cubic CdTe(110) on a hexagonal BaAgSb(101̄2) substrate / r²SCAN+rVV10 with HSE06 band edges / valence band lineup (film measured from the substrate) -0.996 eV / conduction band lineup (film measured from the substrate) -0.0593 eV
rhombohedral NaTmS₂(101̄4) on a scheelite-type SrZnF₄(001) substrate / r²SCAN+rVV10 with HSE06 band edges (remark: 4f levels left out) / valence band lineup (film measured from the substrate) 3.74 eV / conduction band lineup (film measured from the substrate) -0.749 eV
P4/nmm SrHCl(001) on Fm-3m CdO(100) / r²SCAN+rVV10 with HSE06 band edges / valence band lineup (film measured from the substrate) -0.96 eV / conduction band lineup (film measured from the substrate) 3.20 eV
orthorhombic SiS₂(110) on a cubic Si(100) substrate / r²SCAN+rVV10 with HSE06 band edges / valence band lineup (film measured from the substrate) -2.31 eV / conduction band lineup (film measured from the substrate) 0.452 eV
post-perovskite CaPtO₃(110) on a monoclinic InTaO₄(110) substrate / r²SCAN+rVV10 with HSE06 band edges / valence band lineup (film measured from the substrate) 1.36 eV / conduction band lineup (film measured from the substrate) -0.89 eV
rock-salt KF(100) on an orthorhombic K₂S₃(110) substrate, coincidence cell 2 / r²SCAN+rVV10 with HSE06 band edges / valence band lineup (film measured from the substrate) -3.52 eV / conduction band lineup (film measured from the substrate) 2.51 eV
perovskite LaLuO₃(001) on a cubic CdSe(110) substrate / r²SCAN+rVV10 with HSE06 band edges / valence band lineup (film measured from the substrate) -0.97 eV / conduction band lineup (film measured from the substrate) 4.19 eV
orthorhombic SrSnO₃(001) on a tetragonal InGaSb₂(100) [zincblende (110)] substrate / r²SCAN+rVV10 with HSE06 band edges / valence band lineup (film measured from the substrate) -3.59 eV / conduction band lineup (film measured from the substrate) -0.13 eV
tetragonal ZrO₂(001) on a cubic ScF₃(100) substrate / r²SCAN+rVV10 with HSE06 band edges / valence band lineup (film measured from the substrate) 1.71 eV / conduction band lineup (film measured from the substrate) -1.39 eV
P3m1 CuScS2(11-20) on Pnma BaCeO3(010) / r²SCAN+rVV10 with HSE06 band edges / valence band lineup (film measured from the substrate) 2.42 eV / conduction band lineup (film measured from the substrate) 0.37 eV
Aem2 Bi2TeO5(100) on Pm-3m TlCl(100) / r²SCAN+rVV10 with HSE06 band edges / valence band lineup (film measured from the substrate) -0.91 eV / conduction band lineup (film measured from the substrate) -0.09 eV
Fm-3m LaN(100) on Pm-3m SrTiO3(100) / r²SCAN+rVV10 with HSE06 band edges / valence band lineup (film measured from the substrate) 1.31 eV / conduction band lineup (film measured from the substrate) -1.39 eV
R-3m RbSmS2(0001) on P-3m1 Tm2O2S(0001) / r²SCAN+rVV10 with HSE06 band edges (remark: 4f levels left out) / valence band lineup (film measured from the substrate) 2.99 eV / conduction band lineup (film measured from the substrate) 1.95 eV
ε-GaSe(0001) on a hexagonal Si₃N₄(0001) substrate / r²SCAN+rVV10 with HSE06 band edges / valence band lineup (film measured from the substrate) -0.06 eV / conduction band lineup (film measured from the substrate) -4.07 eV
tetragonal Ba₄Sb₂O(001) on an orthorhombic Bi₂GeO₅(100) substrate / r²SCAN+rVV10 with HSE06 band edges / valence band lineup (film measured from the substrate) 2.21 eV / conduction band lineup (film measured from the substrate) -0.369 eV
cubic ScF₃(100) on a tetragonal Ga₂Te₅(121) substrate / r²SCAN+rVV10 with HSE06 band edges / valence band lineup (film measured from the substrate) -5.69 eV / conduction band lineup (film measured from the substrate) 1.60 eV
cubic BaF₂(111) on a fluorite CaF₂(111) substrate / r²SCAN+rVV10 with HSE06 band edges / valence band lineup (film measured from the substrate) 0.425 eV / conduction band lineup (film measured from the substrate) -0.232 eV
monoclinic TiS₃(101̄) on a trigonal HfSe₂(0001) substrate / r²SCAN+rVV10 with HSE06 band edges / valence band lineup (film measured from the substrate) 0.285 eV / conduction band lineup (film measured from the substrate) 0.372 eV
trigonal TiS₂(0001) on an orthorhombic Bi₂TeO₆(110) substrate / r²SCAN+rVV10 with HSE06 band edges / valence band lineup (film measured from the substrate) 0.542 eV / conduction band lineup (film measured from the substrate) -1.81 eV
P21/c La2SiO5(100) on Pnnm OsP2(010) / r²SCAN+rVV10 with HSE06 band edges / valence band lineup (film measured from the substrate) -2.54 eV / conduction band lineup (film measured from the substrate) 2.33 eV
tetragonal Cu₂ZnSiTe₄(110) on a tetragonal BaTiO₃(100) substrate / r²SCAN+rVV10 with HSE06 band edges / valence band lineup (film measured from the substrate) 2.80 eV / conduction band lineup (film measured from the substrate) 0.39 eV
cubic K₂SiF₆(111) on a hexagonal MoSe₂(0001) substrate / r²SCAN+rVV10 with HSE06 band edges / valence band lineup (film measured from the substrate) -4.62 eV / conduction band lineup (film measured from the substrate) 4.19 eV
tetragonal CuInS₂(110) on a tetragonal Si₃Ge(112) [diamond structure (110)] substrate / r²SCAN+rVV10 (remark: not checked against measurements) / valence band lineup (film measured from the substrate) -0.32 eV / conduction band lineup (film measured from the substrate) -0.42 eV
tetragonal ScPO₄(110) on a cubic CaSe(100) substrate / r²SCAN+rVV10 with HSE06 band edges / valence band lineup (film measured from the substrate) -3.65 eV / conduction band lineup (film measured from the substrate) 0.21 eV
cubic Li₂Se(110) on a zircon-type ZrSiO₄(100) substrate / r²SCAN+rVV10 with HSE06 band edges / valence band lineup (film measured from the substrate) 2.72 eV / conduction band lineup (film measured from the substrate) -0.0965 eV
matlockite-type PbBrF(001) on a hexagonal BN(0001) substrate / r²SCAN+rVV10 with HSE06 band edges / valence band lineup (film measured from the substrate) -0.82 eV
I4/mmm Rb2HgO2(001) on I-42d CuPN2(101) / r²SCAN+rVV10 with HSE06 band edges / valence band lineup (film measured from the substrate) -0.23 eV / conduction band lineup (film measured from the substrate) -0.13 eV
F-43m CuI(100) on I-42d CdSnAs2(100), fit 2 / r²SCAN+rVV10 with HSE06 band edges (remark: not checked against measurements) / valence band lineup (film measured from the substrate) -0.70 eV / conduction band lineup (film measured from the substrate) 1.66 eV
P4/ncc Sr3SiO5(100) on Fm-3m Tl2PtCl6(100) / r²SCAN+rVV10 with HSE06 band edges / valence band lineup (film measured from the substrate) 1.47 eV / conduction band lineup (film measured from the substrate) 4.52 eV
F-43m CdS(110) on F-43m InAs(110), fit 2 / r²SCAN+rVV10 with dielectric-dependent hybrid r²SCAN band edges (remark: this method missed its lab check) / valence band lineup (film measured from the substrate) -1.69 eV / conduction band lineup (film measured from the substrate) 0.62 eV
tetragonal BaCu₂O₂(001) on a cubic BaSnO₃(100) substrate / r²SCAN+rVV10 with HSE06 band edges / valence band lineup (film measured from the substrate) 1.70 eV / conduction band lineup (film measured from the substrate) 1.70 eV
monoclinic ZrO₂(111̄) on an orthorhombic Rb₂S₅(001) substrate / r²SCAN+rVV10 with HSE06 band edges / valence band lineup (film measured from the substrate) -1.44 eV / conduction band lineup (film measured from the substrate) 1.00 eV